Simulation summary

| Compound | Symmetry | Functional | Remark | K/G | Longitudinal sound velocity [km s⁻¹] | Sound velocity vT (shear mode) [km s⁻¹] | Average elastic wave velocity vm [km s⁻¹] | θ_Debye [K] | Minimum phonon thermal conductivity [W/m-K] |
|---|---|---|---|---|---|---|---|---|---|
| C18H14N2O4 | P-1 | r2SCAN+rVV10 | - | 2.14 | 4.42 | 2.37 | 2.65 | 378 | 1.2 |
| Cu4FePd4 | I4/mmm | r2SCAN meta-GGA | metallic, and in good metals electrons carry most of the heat | 2.91 | 4.96 | 2.41 | 2.70 | 341 | 0.97 |
| Sn4TaTi | I4/mcm | r2SCAN meta-GGA | metallic, and in good metals electrons carry most of the heat | 2.08 | 4.29 | 2.32 | 2.59 | 273 | 0.62 |
| L10-ordered AuFe | - | r2SCAN meta-GGA | metallic, and in good metals electrons carry most of the heat | 3.20 | 4.02 | 1.89 | 2.12 | 256 | 0.71 |
| In2WO6 | P212121 | r2SCAN meta-GGA | - | 2.69 | 5.69 | 2.84 | 3.18 | 411 | 1.2 |
| O4TiZr | P1 | r2SCAN meta-GGA | - | 2.41 | 7.63 | 3.94 | 4.42 | 592 | 1.7 |
| MnPrSi | P4/nmm | r2SCAN meta-GGA | metallic, and in good metals electrons carry most of the heat | 1.42 | 4.94 | 2.98 | 3.29 | 353 | 0.79 |
| Al2Ir2MnPdTi2 | P-4m2 | r2SCAN meta-GGA | metallic, and in good metals electrons carry most of the heat | 2.19 | 5.82 | 3.10 | 3.46 | 429 | 1.2 |
| Ba3Bi4Sc2 | C2/m | r2SCAN+rVV10 | - | 1.86 | 2.70 | 1.51 | 1.68 | 148 | 0.28 |
| PtRhV2 | Cmmm | r2SCAN meta-GGA | metallic, and in good metals electrons carry most of the heat | 1.90 | 5.61 | 3.12 | 3.48 | 431 | 1.1 |
| AlS5Sr2Y | Cmc2_1 | r2SCAN meta-GGA | - | 1.81 | 4.94 | 2.79 | 3.10 | 320 | 0.70 |
| FeNi2 | C2/m | r2SCAN meta-GGA | metallic, and in good metals electrons carry most of the heat | 2.29 | 6.04 | 3.17 | 3.55 | 475 | 1.4 |
| CdPo | F-43m | r2SCAN+rVV10 | - | 3.44 | 2.71 | 1.24 | 1.40 | 124 | 0.26 |
| K2AgSb | Cmcm | r2SCAN+rVV10 | - | 2.01 | 3.02 | 1.65 | 1.84 | 171 | 0.34 |
| Ba2TaWO6 | Fm-3m | r2SCAN+U | - | 1.80 | 5.86 | 3.31 | 3.68 | 455 | 1.2 |
| Ba3Li4Sb4 | Immm | r2SCAN+rVV10 | metallic, and in good metals electrons carry most of the heat | 1.32 | 3.78 | 2.32 | 2.56 | 249 | 0.50 |
| AsSe2Ti2 | R-3m | r2SCAN+rVV10 | metallic, and in good metals electrons carry most of the heat | 1.64 | 4.13 | 2.40 | 2.66 | 291 | 0.67 |
| Ba3Sr2CaO6 | C2/m | r2SCAN meta-GGA | - | 1.81 | 5.22 | 2.95 | 3.28 | 369 | 0.88 |
| Pd5SbZr | P4/mmm | r2SCAN meta-GGA | metallic, and in good metals electrons carry most of the heat | 3.10 | 4.63 | 2.20 | 2.47 | 283 | 0.74 |
| HO5PbVZn | Pnma | r2SCAN meta-GGA | - | 2.29 | 4.70 | 2.47 | 2.76 | 359 | 1.0 |
| CFe2PZr | Cmcm | r2SCAN meta-GGA | metallic, and in good metals electrons carry most of the heat | 1.91 | 6.51 | 3.61 | 4.02 | 522 | 1.4 |
| Ta4Cu3 | P6/mmm | r2SCAN meta-GGA | metallic, and in good metals electrons carry most of the heat | 2.11 | 4.78 | 2.58 | 2.87 | 346 | 0.90 |
| Zr8FeRh3 | C222 | r2SCAN meta-GGA | metallic, and in good metals electrons carry most of the heat | 8.64 | 4.26 | 1.35 | 1.54 | 170 | 0.53 |
| FeGeRuTi | F-43m | r2SCAN meta-GGA | - | 1.83 | 6.77 | 3.81 | 4.23 | 538 | 1.5 |